Simulation summary

formula; space group; functional; result
Au4H4SeS3; Cm; r²SCAN+D3(BJ); cell volume V (24 atoms) 445.7 Å³
Zn5CdS2SeTe3; Cm; DFT-PBEsol; volume of the conventional unit cell (24 atoms) 596.7 Å³
GeSi2N4; P21/m; PET-OMAD-S (machine-learned potential); "unit cell volume 155.2 Å³; number of atoms in the cell 14; volume per atom 11.09 Å³"
LiCaMg3B3N6; R-3m; PET-OMat-S (machine-learned potential); volume of the unit cell (hexagonal axes, 42 atoms) 456.1 Å³